Al₄NbNi₂Ta in Cm, no. 8 by DFT-r2SCAN -> volume of the unit cell 232.7 Å³, number of formula units Z 2